Simulation summary

* Nb2VMo2 (#166): r2SCAN energy above hull 46 meV/atom, cohesive energy 5.83 eV/atom, states at Fermi level 0.71 per eV per atom, unenhanced Sommerfeld coefficient 8.35 mJ/(mol K²), density 8.90 g/cm³
* GdAl (Pbcm): r2SCAN energy above hull 26 meV/atom, cohesive energy 4.25 eV/atom, states at Fermi level 0.58 per eV per atom, unenhanced Sommerfeld coefficient 2.74 mJ/(mol K²), density 6.33 g/cm³ [observed: density 6.374 g/cm³ (rhombic, X-ray density)]
* Cs2LiTlBr5 (#36): r²SCAN+rVV10 energy above hull 97 meV/atom, cohesive energy 2.91 eV/atom, states at Fermi level 0.09 per eV per atom, unenhanced Sommerfeld coefficient 1.89 mJ/(mol K²), density 4.47 g/cm³, formation energy with spin-orbit coupling -1.458 eV/atom
* L21 Co2TaAl: r2SCAN energy above hull 0.0 meV/atom, cohesive energy 5.75 eV/atom, states at Fermi level 0.19 per eV per atom, unenhanced Sommerfeld coefficient 1.84 mJ/(mol K²), density 10.42 g/cm³, formation energy with spin-orbit coupling -0.501 eV/atom
* Y2ZnC (#194): r2SCAN energy above hull 121 meV/atom, cohesive energy 4.65 eV/atom, states at Fermi level 0.20 per eV per atom, unenhanced Sommerfeld coefficient 1.88 mJ/(mol K²), density 5.01 g/cm³
* Ba5Zn3 (#123): r²SCAN+rVV10 energy above hull 11 meV/atom, cohesive energy 2.17 eV/atom, states at Fermi level 1.03 per eV per atom, unenhanced Sommerfeld coefficient 19.52 mJ/(mol K²), density 4.58 g/cm³
* SrIrCu2 (#166): r2SCAN energy above hull 78 meV/atom, cohesive energy 4.28 eV/atom, states at Fermi level 0.49 per eV per atom, unenhanced Sommerfeld coefficient 4.60 mJ/(mol K²), density 8.46 g/cm³, formation energy with spin-orbit coupling -0.104 eV/atom
* Sc6AsSe3 (#11): r2SCAN energy above hull 88 meV/atom, cohesive energy 4.82 eV/atom, states at Fermi level 0.52 per eV per atom, unenhanced Sommerfeld coefficient 12.2 mJ/(mol K²), density 4.48 g/cm³
* LaFe9Ge4 (#140): r2SCAN energy above hull 38 meV/atom, cohesive energy 4.57 eV/atom, states at Fermi level 0.61 per eV per atom, unenhanced Sommerfeld coefficient 20.3 mJ/(mol K²), density 7.61 g/cm³
* Pd6AuIn (#12): r2SCAN energy above hull 0.0 meV/atom, cohesive energy 4.09 eV/atom, states at Fermi level 0.63 per eV per atom, unenhanced Sommerfeld coefficient 11.76 mJ/(mol K²), density 12.53 g/cm³, formation energy with spin-orbit coupling -0.294 eV/atom
* Y2InGe (#11): r2SCAN energy above hull 49 meV/atom, cohesive energy 4.44 eV/atom, states at Fermi level 0.64 per eV per atom, unenhanced Sommerfeld coefficient 6.00 mJ/(mol K²), density 5.95 g/cm³
* YPtAu2 (#119): r2SCAN energy above hull 69 meV/atom, cohesive energy 4.96 eV/atom, states at Fermi level 0.27 per eV per atom, unenhanced Sommerfeld coefficient 2.56 mJ/(mol K²), density 15.05 g/cm³, formation energy with spin-orbit coupling -0.789 eV/atom
* ScZrRuRh (F-43m): r2SCAN energy above hull 36 meV/atom, cohesive energy 6.22 eV/atom, states at Fermi level 0.33 per eV per atom, unenhanced Sommerfeld coefficient 3.08 mJ/(mol K²), density 8.33 g/cm³
* In4SbS8 (Cm): r²SCAN+rVV10 energy above hull 117 meV/atom, cohesive energy 3.47 eV/atom, states at Fermi level 0.05 per eV per atom, unenhanced Sommerfeld coefficient 1.4 mJ/(mol K²), density 4.26 g/cm³, formation energy with spin-orbit coupling -0.540 eV/atom
* SrPd5P3 (#63): r2SCAN energy above hull 25 meV/atom, cohesive energy 4.32 eV/atom, states at Fermi level 0.35 per eV per atom, unenhanced Sommerfeld coefficient 7.38 mJ/(mol K²), density 7.73 g/cm³
* TiTa5W2 (I4/mmm): r2SCAN energy above hull 38 meV/atom, cohesive energy 7.57 eV/atom, states at Fermi level 1.18 per eV per atom, unenhanced Sommerfeld coefficient 22.16 mJ/(mol K²), density 15.82 g/cm³, formation energy with spin-orbit coupling -0.025 eV/atom
* La2FeRuSi2 (#115): r2SCAN energy above hull 75 meV/atom, cohesive energy 5.32 eV/atom, states at Fermi level 0.66 per eV per atom, unenhanced Sommerfeld coefficient 9.36 mJ/(mol K²), density 6.52 g/cm³
* Zr3Co8Ga (#160): r2SCAN energy above hull 64 meV/atom, cohesive energy 5.03 eV/atom, states at Fermi level 0.98 per eV per atom, unenhanced Sommerfeld coefficient 27.6 mJ/(mol K²), density 8.35 g/cm³
* Y2RuAl3 (#166): r2SCAN energy above hull 59 meV/atom, cohesive energy 4.83 eV/atom, states at Fermi level 0.64 per eV per atom, unenhanced Sommerfeld coefficient 9.00 mJ/(mol K²), density 5.21 g/cm³
* Sc5Mg2Rh2Pd (#127): r2SCAN energy above hull 57 meV/atom, cohesive energy 4.44 eV/atom, states at Fermi level 0.85 per eV per atom, unenhanced Sommerfeld coefficient 20.1 mJ/(mol K²), density 4.74 g/cm³
* CaAu2Al4Si (#129): r2SCAN energy above hull 0.0 meV/atom, cohesive energy 4.06 eV/atom, states at Fermi level 0.23 per eV per atom, unenhanced Sommerfeld coefficient 4.24 mJ/(mol K²), density 6.29 g/cm³, formation energy with spin-orbit coupling -0.600 eV/atom
* FeRh4Si2 (#166): r2SCAN energy above hull 0.0 meV/atom, cohesive energy 5.79 eV/atom, states at Fermi level 0.30 per eV per atom, unenhanced Sommerfeld coefficient 4.97 mJ/(mol K²), density 9.11 g/cm³
* Pd3Ga (#127): r2SCAN energy above hull 14 meV/atom, cohesive energy 4.28 eV/atom, states at Fermi level 0.45 per eV per atom, unenhanced Sommerfeld coefficient 4.28 mJ/(mol K²), density 10.93 g/cm³
* CaPd3Al2 (#191): r2SCAN energy above hull 16 meV/atom, cohesive energy 4.47 eV/atom, states at Fermi level 0.23 per eV per atom, unenhanced Sommerfeld coefficient 3.30 mJ/(mol K²), density 6.45 g/cm³